With r2SCAN, we obtain for Au3CuMg2 (Cmmm) a plasma frequency of 7.55 eV, a rms Fermi velocity of 11.5 ×10⁵ m/s, a resistivity times mean free path of 10.4 ×10⁻¹⁶ Ω m², a lowest plasma frequency of 7.45 eV, a highest plasma frequency of 7.75 eV and a resistivity times mean free path along best axis of 9.87 ×10⁻¹⁶ Ω m².
With r2SCAN, we obtain for La2GdMg3Pt2Au (Amm2) a plasma frequency of 2.58 eV, a rms Fermi velocity of 2.91 ×10⁵ m/s, a resistivity times mean free path of 23.7 ×10⁻¹⁶ Ω m², a lowest plasma frequency of 2.30 eV, a highest plasma frequency of 2.91 eV and a resistivity times mean free path along best axis of 19.4 ×10⁻¹⁶ Ω m².